Simulation summary

crystal & space group & system & method & remark & result & measured \\
\hline
Hf$_2$Zr$_4$Al$_3$N$_3$ & C2/c & - & r2SCAN & - & formation energy -1.19 eV per atom & - \\
VS2 & R-3m & - & r²SCAN+rVV10 & - & percentage of solar radiation absorbed by an opaque slab 58 %; luminous transmittance of a 10 nm thick film 41 %; hyperbolic window width 0.00 eV; mean ε2 over 800–2500 nm (interband only, no Drude term) 21 & - \\
RhCu$_2$Zn$_3$ & P4/mmm & - & PBEsol & - & formation energy -0.21 eV per atom & - \\
CaSn$_2$O$_5$ & P$\bar{1}$ & hole transport & r²SCAN with spin–orbit coupling & - & peak τ-scaled power factor σS²/τ at room temperature 15 ×10¹⁰ W/(m K² s); peak τ-scaled power factor σS²/τ at 600 K 18 ×10¹⁰ W/(m K² s); peak τ-scaled power factor σS²/τ at 900 K 18 ×10¹⁰ W/(m K² s) & - \\
In(OH)3 & R-3 & on the r2SCAN structure & r²SCANh & - & theoretical minimum direct energy gap 4.54 eV & In(OH)3 (Im-3): band gap = 5.15 eV \\
SrV2O6 & C2/m & Cl on O's site, site 4i at 0.32 0 0.85 & r²SCAN with HSE06 band edges & further charges may be stable; The perfect crystal gains by a distortion that a defect or a carrier set off in another calculation, so it is probably unstable at 0 K, and these numbers are for the undistorted form & (1+/0) charge transition level above the VBM 2.52 eV; (1+/0) charge transition level below the CBM 1.48 eV & - \\
Zr$_2$PdIn & P4/mmm & - & r2SCAN & - & 450 nm reflectance 44 %; 550 nm reflectance 47 %; 633 nm reflectance 51 %; 650 nm reflectance 52 % & - \\
MgZr(SO$_4$)$_3$ & R3c & negative charge carriers (e⁻) & r²SCAN with spin–orbit coupling & The electrons are so heavy that they may hop rather than move in bands, which the calculation assumes & Seebeck coefficient S at T = 900 K and doping concentration 1e+18 cm⁻³ -784 uV/K; Seebeck coefficient S at T = 900 K and doping concentration 1e+19 cm⁻³ -585 uV/K; Seebeck coefficient S at T = 900 K and doping concentration 1e+20 cm⁻³ -386 uV/K; Seebeck coefficient S at T = 900 K and doping concentration 1e+21 cm⁻³ -185 uV/K & - \\